First-principles data

crystal & symmetry & functional & remark & result \\
\hline
Ba₃HfSn₂O₉ & #164 & r2SCAN meta-GGA & - & a 5.862 Å; cell parameter along the c axis 7.181 Å \\
Pd8AgZn2 & C2/m & r2SCAN meta-GGA & - & electric field gradient V_zz at Ag 0.66 ×10²¹ V/m²; silver electric field gradient (EFG) asymmetry parameter 0.40; electric field gradient V_zz at Zn -1.38 ×10²¹ V/m²; zinc electric field gradient (EFG) asymmetry parameter 0.63; magnitude of C_Q(Zn) 4.06 MHz; highest zero-field quadrupole resonance frequency of the Zn nuclei 1.14 MHz \\
Ru₂Ga₃ & #139 & r2SCAN meta-GGA & - & shortest Ru–Ga distance 2.56 Å \\
SnGe₃Te₄ & #160 & r²SCAN + SOC & The undoped crystal's own electrons and holes change the coefficient by 10 μV/K or more up to 10¹⁸ per cm³ at 300 K, up to 10¹⁹ at 600 K and up to 10¹⁹ at 900 K, and the second set's often at heavier doping and lower temperature too. Those values hang on the gap, and on giving electrons and holes the same relaxation time. r2SCAN usually makes a gap too narrow. HSE06 gives these bands a gap of 0.17 eV & ratio of electrical conductivity to relaxation time at 300 K without doping 0.095 ×10¹⁸ per Ω m s; ratio of electrical conductivity to relaxation time at 600 K without doping 0.70 ×10¹⁸ per Ω m s; ratio of electrical conductivity to relaxation time at 900 K without doping 2.3 ×10¹⁸ per Ω m s \\